When Na3TaSe4 (I-42m) is calculated with LDA, the hole mass (harmonic mean over directions) is 3.217 m_e. When In2Cr2O7 (C2/m) is calculated with r2SCAN+U, the density is 5.14 g/cm³ and the energy above competing phases is 84 meV/atom. When CsGa7 (R-3m) is calculated with HSE06 + SOC, the undoped Seebeck coefficient (a, 300 K) is -30 μV/K, the undoped Seebeck coefficient (a, 600 K) is -41 μV/K, the undoped Seebeck coefficient (a, 900 K) is -44 μV/K, the undoped Seebeck coefficient (c, 300 K) is -53 μV/K, the undoped Seebeck coefficient (c, 600 K) is -95 μV/K and the undoped Seebeck coefficient (c, 900 K) is -126 μV/K. When SrYAgSe3(001) (P2_1/m) (8.9 Å thick) is calculated with HSE06, the calculated smallest direct gap is 2.357 eV. When Cd2HgS2Te (I-4m2) is calculated with SevenNet-l3i5 (machine-learned potential), the bulk modulus is 44 GPa. When Y3(BO3)S3 (P-1) is calculated with r2SCAN, the mean Bader basin volume (Y) is 13.5 Å³, the mean Bader basin volume (B) is 1.5 Å³, the mean Bader basin volume (O) is 13.8 Å³ and the mean Bader basin volume (S) is 26.8 Å³. We ran r2SCAN on 21H-SiC (P3m1) and found that its electronic permittivity is 6.60, its ionic permittivity is 3.31, its refractive index is 2.57, its birefringence is 0.033, its reflectance below the gap is 0.193 and its electronic polarisability is 3.21 Å³ per formula unit. As measured, SiC (3C, F-43m) has an electronic permittivity of 6.52 (300 K). As measured, SiC (moissanite, P63mc) has a refractive index of 2.69 (single crystal) and a size of the birefringence of 0.043 (synthetic). We ran r2SCAN+rVV10 on La2YTe3 (Immm) and found that its states at Fermi level with spin-orbit coupling is 0.64 per eV per atom.